Computed values

r²SCAN+U predicts that AlCrAsO6 (space group P-31c) has a K_0 of 219 GPa. SevenNet-0 (machine-learned potential) gives Ag3BiSe4 (space group Amm2) a ΔE vs. I-42m order of -29.34 meV per atom. r²SCAN predicts that SrMg2Si (space group P4/nmm) has a Si 3p orbital occupancy per atom of 4.4 and a silicon 3p band centre (filled states only, Fermi level at zero) of -2.28 eV. PBEsol+DMFT predicts that Ti2Nb2CrN5 (space group R3m) has a largest local d moment surviving at long times in the paramagnet of 2.266 μ_B and an instantaneous d-shell moment (maximum over sites) of 2.659 μ_B. r²SCAN+rVV10 gives struvite-type TlMgAsO4·6H2O an energy above the convex hull of 0.0 meV per atom, an atomization energy per atom of 3.85 eV/atom, a density of 3.30 g/cm3 and a DFT+SOC formation energy of -1.297 eV/atom. LDA predicts that BaRh3Al2 (space group P6/mmm) has a D(E) averaged from about 0.2 eV below to about 0.2 eV above E_F of 0.382 states/eV per atom. r²SCAN predicts that MnZr3N5 (space group Cm) has a calculated energy band gap of 1.33 eV. MS-B86bl predicts that HfMnAu4 (space group P4/mmm) (under 16 GPa) has a V/N of 15.9 Å³/atom. r²SCAN gives Al on Hf's site next to Ba on Hf's site in monoclinic HfO2 (space group P21/c) a metastable charge-state transition level (2-/3-) referenced to the VBM of 1.64 eV. r²SCAN predicts that MgIrAuZn (space group Pmmm) has a ħω_p of 5.36 eV, a root-mean-square Fermi velocity of 8.24 ×10⁵ m/s, an interconnect figure of merit ρλ of 14.8 ×10⁻¹⁶ Ω m², a lowest Drude plasma frequency of 4.74 eV, an ω_p,max of 5.95 eV and a resistivity × MFP along the best axis of 11.6 ×10⁻¹⁶ Ω m². r²SCAN predicts that SrSnV2O8 (space group C2/c) has a main component V_zz of the EFG tensor at Sr of -6.25 ×10²¹ V/m², a strontium electric field gradient (EFG) asymmetry parameter of 0.32, a modulus of the strontium nuclear quadrupole coupling e²Qq/h of 46.1 MHz, a highest Sr NQR frequency of 7.62 MHz, a main component V_zz of the EFG tensor at Sn of 3.30 ×10²¹ V/m² and a tin electric field gradient (EFG) asymmetry parameter of 0.64. r²SCAN+rVV10 gives SrLaAuSe3 (space group P21/m) a modulus of the lanthanum nuclear quadrupole coupling e²Qq/h of 5.32 MHz and a highest La NQR frequency of 1.08 MHz. PBEsol gives Ti3NbC2 (space group R-3m) (remark: without LO-TO splitting) a highest optical phonon frequency at Γ of 696 cm-1. r²SCAN+U+rVV10 and HSE06 predicts that Ni(HSeO3)2·4H2O (space group C2/c) has a highest polar LO phonon frequency of 3501 cm-1. SG4 gives MoRu3Ge2 (space group P4/mmm) a lowest optical phonon frequency at Γ (imaginary shown as negative) of 102.2 cm-1. r²SCAN predicts that Ba4Au (space group I4_1/amd) has a density of states at the Fermi level with spin-orbit coupling of 1.09 per eV per atom.